Task: estimate the r²SCAN+rVV10 result for NaCuF₄ (Cmc2₁, no. 36).
Answer: volume of the conventional unit cell 289.2 Å³ and number of formula units Z 4

Q: What does PBEsol give for YbZrWO₆ (P4mm, no. 99)?
A: The volume of the conventional unit cell (Z = 1) is 121.2 Å³ and the volume per atom is 13.47 Å³.

Task: estimate the PBE result for GaAlAsSb (R3m).
Answer: volume of the conventional unit cell (hexagonal axes, 12 atoms) 325.6 Å³

Task: estimate the PBE+rVV10L result for fcc silver.
Answer: volume of the conventional unit cell 69.51 Å³ and number of atoms in the cell 4

Q: What does PBEsol give for beta-boron oxide (Cmc2₁, no. 36)?
A: The volume of the conventional unit cell (Z = 4) is 150.2 Å³.

Task: estimate the PBE+U result for Li₃Fe₂F₇ (C2/c, no. 15).
Answer: volume of the conventional unit cell (48 atoms) 547.2 Å³ and volume per atom 11.40 Å³

Task: estimate the r2SCAN result for MgCo₄In₃ (P4/mmm, no. 123).
Answer: volume of the conventional unit cell (8 atoms) 114.5 Å³

Task: estimate the SevenNet-0 (machine-learned potential) result for 2H-zinc selenide.
Answer: volume of the conventional unit cell 94.80 Å³, number of formula units Z 2 and volume per atom 23.70 Å³

Task: estimate the r2SCAN result for DyAl₂Ge₂ (P3̄m1, no. 164).
Answer: volume of the conventional unit cell (5 atoms) 102.9 Å³

Q: What does r2SCAN give for CdHg3S4 (P-43m)?
A: The volume of the conventional unit cell is 207.9 Å³, the number of atoms in the cell is 8 and the volume per atom is 25.98 Å³.

Q: What does MACE-MPA-0 (machine-learned potential) give for Hf₂N₂O (C2/m, no. 12)?
A: The volume of the conventional unit cell is 358.7 Å³ and the number of atoms in the cell is 30.

Q: What does r2SCAN give for NbMoHfC (P6̄m2, no. 187)?
A: The volume of the conventional unit cell (8 atoms) is 124.0 Å³.

Task: estimate the r2SCAN result for La12Y3In (P4/mmm).
Answer: volume of the conventional unit cell 584.5 Å³, number of formula units Z 1 and volume per atom 36.53 Å³

Q: What does r2SCAN give for silver thioarsenate (Pmn2₁, no. 31)?
A: The volume of the conventional unit cell (Z = 2) is 361.1 Å³.

Task: estimate the r2SCAN result for ditungsten carbide (Pbcn, no. 60).
Answer: volume of the conventional unit cell (12 atoms) 149.3 Å³ and volume per atom 12.44 Å³

Q: What does r²SCAN+U give for Na₂FeBr₄ (Cmmm, no. 65)?
A: The volume of the conventional unit cell (14 atoms) is 396.5 Å³.